Simulation summary

| Compound | Space group | Functional | Cell volume [Å³] | Number of atoms in the cell |
|---|---|---|---|---|
| cubic RbCdF3 | Pm-3m | vdW-DF | 94.18 | 5 |